DFT results

r2SCAN predicts that Ag5Ga4 (I4/mmm) has a ΔE_hull of 101 meV per atom, a cohesion energy of 2.77 eV per atom, a D(E_F) of 0.32 per eV per atom, an unrenormalized Sommerfeld coefficient γ_0 of 6.75 mJ/(mol K²) and a density ρ of 8.70 g cm⁻³.